First-principles data

YRu3B2 [P6/mmm, #191], (0001) face, outermost layer half a layer of YB2, subsurface 3 Ru
functional: r2SCAN
scalar surface stress ½ Tr f (positive if tensile): 0.6 N/m

Th2Pd2In [P4/mbm, #127], (110) face, outermost layer half a layer of In, subsurface Th
functional: r2SCAN
scalar surface stress ½ Tr f (positive if tensile): 1.1 N/m